NaH<sub>2</sub>PO<sub>4</sub>·H<sub>2</sub>O (Pna2<sub>1</sub>)
functional: r2SCAN
elastic stiffness C44: 18.1 GPa
elastic stiffness C55: 15.5 GPa
elastic stiffness C66: 15.3 GPa

YP<sub>5</sub>O<sub>14</sub> (C2/c)
functional: r2SCAN
elastic stiffness C11: 115 GPa
elastic stiffness C12: 41.4 GPa
elastic stiffness C13: 37.6 GPa
elastic stiffness C22: 97.5 GPa
elastic stiffness C23: 40.3 GPa
elastic stiffness C33: 113 GPa

TeSe<sub>2</sub> (P1)
functional: r²SCAN+rVV10
elastic stiffness C24: -1.4 GPa
elastic stiffness C25: -0.6 GPa
elastic stiffness C26: 0.4 GPa
elastic stiffness C34: 0.5 GPa
elastic stiffness C35: 0.5 GPa
elastic stiffness C36: 0.7 GPa

TiTaSi<sub>2</sub>As<sub>2</sub> (P4mm)
functional: r2SCAN
elastic stiffness C11: 283 GPa
elastic stiffness C12: 95.8 GPa
elastic stiffness C13: 74.5 GPa
elastic stiffness C33: 314 GPa
elastic stiffness C44: 83.4 GPa
elastic stiffness C66: 148 GPa

Hf2ON2 (P1)
functional: r2SCAN
elastic stiffness C44: 107 GPa
elastic stiffness C55: 104 GPa
elastic stiffness C66: 105 GPa
elastic stiffness C14: 0.4 GPa
elastic stiffness C15: -1.0 GPa
elastic stiffness C16: -0.9 GPa

Ba3Pt7Ag2 (R-3m)
functional: r2SCAN
elastic stiffness C11: 178 GPa
elastic stiffness C12: 93.6 GPa
elastic stiffness C13: 82.2 GPa
elastic stiffness C33: 192 GPa
elastic stiffness C44: 36.9 GPa
elastic stiffness C14: 4.2 GPa

ZnSO4 (Pnma)
functional: r2SCAN
elastic stiffness C44: 28.4 GPa
elastic stiffness C55: 46.7 GPa
elastic stiffness C66: 38.8 GPa

ordered In<sub>0.25</sub>Ga<sub>0.75</sub>Te (P6<sub>3</sub>mc)
functional: r²SCAN+rVV10
elastic stiffness C11: 72.9 GPa
elastic stiffness C12: 20.0 GPa
elastic stiffness C13: 9.4 GPa
elastic stiffness C33: 29.1 GPa
elastic stiffness C44: 9.2 GPa

(O<sub>2</sub>)Mn<sub>2</sub>F<sub>9</sub> (C2/c)
functional: r²SCAN+U+rVV10
elastic stiffness C11: 77.6 GPa
elastic stiffness C12: 17.4 GPa
elastic stiffness C13: 22.3 GPa
elastic stiffness C22: 40.7 GPa
elastic stiffness C23: 26.3 GPa
elastic stiffness C33: 48.5 GPa

La<sub>5</sub>B<sub>4</sub>N<sub>9</sub> (Pbcm)
functional: r2SCAN
elastic stiffness C44: 55.1 GPa
elastic stiffness C55: 56.8 GPa
elastic stiffness C66: 76.7 GPa

La<sub>6</sub>Bi<sub>3</sub>SbTe<sub>2</sub> (C2/m)
functional: r²SCAN+rVV10
elastic stiffness C11: 132 GPa
elastic stiffness C12: 16.5 GPa
elastic stiffness C13: 20.7 GPa
elastic stiffness C22: 96.9 GPa
elastic stiffness C23: 56.9 GPa
elastic stiffness C33: 91.0 GPa

Sr<sub>4</sub>FeSbO<sub>8</sub> (Cmmm)
functional: r²SCAN+U
elastic stiffness C44: 58.6 GPa
elastic stiffness C55: 80.3 GPa
elastic stiffness C66: 67.7 GPa

Sc<sub>2</sub>MgGa (P4/mmm)
functional: r2SCAN
elastic stiffness C11: 92.6 GPa
elastic stiffness C12: 56.0 GPa
elastic stiffness C13: 54.0 GPa
elastic stiffness C33: 78.1 GPa
elastic stiffness C44: 70.9 GPa
elastic stiffness C66: 61.8 GPa

Sc<sub>3</sub>Cu<sub>4</sub>Zn<sub>2</sub> (C2/m)
functional: r2SCAN
elastic stiffness C46: -16.0 GPa

CaAg(SeO<sub>3</sub>)<sub>2</sub> (C2/c)
functional: r2SCAN
elastic stiffness C46: 10.1 GPa

Sr<sub>2</sub>MnMoO<sub>6</sub> (I4/m)
functional: r²SCAN+U
elastic stiffness C11: 277 GPa
elastic stiffness C12: 96.1 GPa
elastic stiffness C13: 105 GPa
elastic stiffness C33: 233 GPa
elastic stiffness C44: 54.6 GPa
elastic stiffness C66: 89.8 GPa

AlNbO<sub>4</sub> (Pnc2)
functional: r2SCAN
elastic stiffness C11: 404 GPa
elastic stiffness C12: 166 GPa
elastic stiffness C13: 95.1 GPa
elastic stiffness C22: 383 GPa
elastic stiffness C23: 164 GPa
elastic stiffness C33: 290 GPa

C<sub>15</sub>H<sub>12</sub>S<sub>4</sub> (P2<sub>1</sub>2<sub>1</sub>2)
functional: r²SCAN+rVV10
elastic stiffness C44: 6.4 GPa
elastic stiffness C55: 4.2 GPa
elastic stiffness C66: 5.6 GPa

Pb2CrO5 (C2/m)
functional: r2SCAN
elastic stiffness C11: 88.5 GPa
elastic stiffness C12: 33.4 GPa
elastic stiffness C13: 20.1 GPa
elastic stiffness C22: 78.8 GPa
elastic stiffness C23: 17.3 GPa
elastic stiffness C33: 68.6 GPa

Mo<sub>4</sub>ZnGeC<sub>2</sub> (P-6m2)
functional: r2SCAN
elastic stiffness C11: 338 GPa
elastic stiffness C12: 113 GPa
elastic stiffness C13: 168 GPa
elastic stiffness C33: 300 GPa
elastic stiffness C44: 132 GPa

Sc<sub>6</sub>Mg<sub>5</sub>Ga (Cmmm)
functional: r2SCAN
elastic stiffness C11: 120 GPa
elastic stiffness C12: -1.5 GPa
elastic stiffness C13: 50.2 GPa
elastic stiffness C22: 119 GPa
elastic stiffness C23: 48.8 GPa
elastic stiffness C33: 69.5 GPa

ZrCo<sub>6</sub>Si<sub>6</sub> (P6/mmm)
functional: r2SCAN
elastic stiffness C11: 390 GPa
elastic stiffness C12: 105 GPa
elastic stiffness C13: 118 GPa
elastic stiffness C33: 533 GPa
elastic stiffness C44: 131 GPa

C<sub>12</sub>H<sub>32</sub>Se<sub>2</sub>Si<sub>4</sub> (P-1)
functional: r²SCAN+rVV10
elastic stiffness C45: -1.1 GPa
elastic stiffness C46: -1.0 GPa
elastic stiffness C56: -0.2 GPa

Y<sub>2</sub>HfIr<sub>3</sub> (P4/mmm)
functional: r2SCAN
elastic stiffness C11: 214 GPa
elastic stiffness C12: 116 GPa
elastic stiffness C13: 132 GPa
elastic stiffness C33: 241 GPa
elastic stiffness C44: 60.7 GPa
elastic stiffness C66: 59.4 GPa

LaY<sub>2</sub>Mg<sub>3</sub>Ir<sub>2</sub>Pd (Amm2)
functional: r2SCAN
elastic stiffness C44: 30.4 GPa
elastic stiffness C55: 44.5 GPa
elastic stiffness C66: 40.7 GPa

La<sub>3</sub>Cu<sub>2</sub>Ga<sub>4</sub> (Cm)
functional: r2SCAN
elastic stiffness C46: -5.8 GPa

Cu<sub>2</sub>SnS<sub>3</sub> (Fdd2)
functional: r2SCAN
elastic stiffness C11: 120 GPa
elastic stiffness C12: 39.7 GPa
elastic stiffness C13: 63.3 GPa
elastic stiffness C22: 122 GPa
elastic stiffness C23: 62.9 GPa
elastic stiffness C33: 99.4 GPa

MAX-phase Ti<sub>2</sub>AlN
functional: r2SCAN
elastic stiffness C11: 339 GPa
elastic stiffness C12: 72.3 GPa
elastic stiffness C13: 94.3 GPa
elastic stiffness C33: 312 GPa
elastic stiffness C44: 138 GPa

SrZrPd<sub>2</sub>Sb<sub>2</sub> (P-3m1)
functional: r2SCAN
remark: elastically unstable
elastic stiffness C11: 136 GPa
elastic stiffness C12: 73.5 GPa
elastic stiffness C13: 41.8 GPa
elastic stiffness C33: 84.3 GPa
elastic stiffness C44: 21.3 GPa
elastic stiffness C14: 26.4 GPa

nissonite (Cu<sub>2</sub>Mg<sub>2</sub>(PO<sub>4</sub>)<sub>2</sub>(OH)<sub>2</sub>·5H<sub>2</sub>O)
functional: r²SCAN+rVV10
elastic stiffness C46: -1.4 GPa

CdInPS (R3m)
functional: r²SCAN+rVV10
elastic stiffness C11: 107 GPa
elastic stiffness C12: 48.8 GPa
elastic stiffness C13: 43.0 GPa
elastic stiffness C33: 114 GPa
elastic stiffness C44: 21.1 GPa
elastic stiffness C14: -9.5 GPa

InTe2Se (P21/m)
functional: r²SCAN+rVV10
elastic stiffness C11: 52.3 GPa
elastic stiffness C12: 47.3 GPa
elastic stiffness C13: 11.4 GPa
elastic stiffness C22: 66.5 GPa
elastic stiffness C23: 11.1 GPa
elastic stiffness C33: 76.5 GPa